First-principles data

r2SCAN, quasi-harmonic to first order run on olivine-type CaYGaO₄ in Pnma finished: average linear CTE at 300 K (r2SCAN) = 6.3 ×10⁻⁶ K⁻¹, r2SCAN average linear TEC in the range 300–1000 K = 7.6 ×10⁻⁶ K⁻¹, r2SCAN Grüneisen parameter γ at 300 K = 1.02, r2SCAN thermal pressure coefficient at 300 K = 2.36 MPa/K
r2SCAN, quasi-harmonic to first order run on indium beta-alumina (InAl₁₁O₁₇) finished: average linear CTE at 300 K (r2SCAN) = 5.5 ×10⁻⁶ K⁻¹, r2SCAN average linear TEC in the range 300–1000 K = 7.3 ×10⁻⁶ K⁻¹, r2SCAN Grüneisen parameter γ at 300 K = 1.08, r2SCAN thermal pressure coefficient at 300 K = 2.71 MPa/K
r2SCAN, quasi-harmonic to first order run on Y₂ZrN₃ in I4/mmm finished: average linear CTE at 300 K (r2SCAN) = 8.0 ×10⁻⁶ K⁻¹, r2SCAN average linear TEC in the range 300–1000 K = 9.1 ×10⁻⁶ K⁻¹, r2SCAN Grüneisen parameter γ at 300 K = 1.82, r2SCAN thermal pressure coefficient at 300 K = 4.53 MPa/K
r2SCAN, quasi-harmonic to first order run on pyrite-type MnSe₂ finished: average linear CTE at 300 K (r2SCAN) = 12.5 ×10⁻⁶ K⁻¹, r2SCAN average linear TEC in the range 300–1000 K = 12.9 ×10⁻⁶ K⁻¹, r2SCAN Grüneisen parameter γ at 300 K = 1.15, r2SCAN thermal pressure coefficient at 300 K = 2.08 MPa/K [experimental value: linear thermal expansion coefficient = 20 10⁻⁶/K (pyrite, 346 to 795 K, lattice constant vs temperature)]
r2SCAN, quasi-harmonic to first order run on Ga₂Ti₂O₇ in P-1 finished: average linear CTE at 300 K (r2SCAN) = 6.4 ×10⁻⁶ K⁻¹, r2SCAN average linear TEC in the range 300–1000 K = 7.83 ×10⁻⁶ K⁻¹, r2SCAN Grüneisen parameter γ at 300 K = 1.27, r2SCAN thermal pressure coefficient at 300 K = 3.80 MPa/K